First-principles data

MnPdAs in #129 by r2SCAN => energy by which FM order is favored over the best competing order 60 meV per magnetic atom
TlFeS$_{2}$ in #122 by r2SCAN => energy by which FM order is favored over the best competing order -554 meV per magnetic atom
Cu$_{2}$O$_{3}$ in #167 by r2SCAN => energy by which FM order is favored over the best competing order -133 meV per magnetic atom
RbVHSe in #123 by r2SCAN+rVV10 => energy by which FM order is favored over the best competing order -438 meV per magnetic atom
SrLaVTcO$_{6}$ in #4 by r2SCAN => energy by which FM order is favored over the best competing order -209 meV per magnetic atom
hexagonal CoO by r2SCAN => energy by which FM order is favored over the best competing order -85.4 meV per magnetic atom
CuVBr4 in P-1 by r2SCAN+U+rVV10 => energy by which FM order is favored over the best competing order 9 meV per magnetic atom
MgMnRh2 in Fm-3m by r2SCAN => energy by which FM order is favored over the best competing order -147 meV per magnetic atom
Fe$_{6}$Rh$_{2}$N in #65 by r2SCAN => energy by which FM order is favored over the best competing order 26 meV per magnetic atom
hexagonal MnFeP in #189 by r2SCAN => energy by which FM order is favored over the best competing order 87.8 meV per magnetic atom
MgNiTc$_{2}$O$_{6}$ in #146 by r2SCAN+U => energy by which FM order is favored over the best competing order -155 meV per magnetic atom
FeScO$_{2}$(OH)$_{2}$ in #9 by r2SCAN+U => energy by which FM order is favored over the best competing order -90 meV per magnetic atom
TiFeAs in I4/mmm by r2SCAN (remark: the magnetic order is undecided) => energy by which FM order is favored over the best competing order 3 meV per magnetic atom
Ba2MnIF5 in Immm by r2SCAN => energy by which FM order is favored over the best competing order -12 meV per magnetic atom
TiFe$_{6}$Si in #123 by r2SCAN => energy by which FM order is favored over the best competing order 135 meV per magnetic atom
Rb$_{2}$NiPdF$_{6}$ in #139 by r2SCAN+U => energy by which FM order is favored over the best competing order -15 meV per magnetic atom